According to r2SCAN, orthorhombic bismuth trifluoride has a unit cell volume (Z = 4) of 222.5 Å³.

According to BEEF-vdW, Co2 Ir1 Mn3 Si6 (#12) has a unit cell volume (24 atoms) of 269.7 Å³.